DFT-r2SCAN run on La2 Ni2 Rh1 (space group Immm, orthorhombic) finished: theoretical bandgap energy = 0.0 eV
DFT-HSE06 run on La4 Li1 Ni1 O8 (space group Cmmm, orthorhombic) finished: theoretical bandgap energy = 3.6 eV
DFT-HSE06 run on ScRbO2 (space group R-3m) finished: theoretical bandgap energy = 4.9 eV
HSE12 run on ordered PbCdS0.5Se1.5 (space group P3m1, trigonal) finished: theoretical bandgap energy = 1.8 eV
DFT-r2SCAN run on SrMg2InGe (space group I4mm) finished: theoretical bandgap energy = 0.0 eV
DFT-PBEsol run on Al2 Ti1 (space group P6/mmm, hexagonal) finished: theoretical bandgap energy = 0.0 eV
r2SCAN+D3(BJ) run on ordered In0.75Ga0.25Se (space group R3m, rhombohedral) finished: theoretical bandgap energy = 0.8 eV
DFT-HSE06 run on Cm2(CN2)3 (space group C2/m, monoclinic) finished: theoretical bandgap energy = 3.7 eV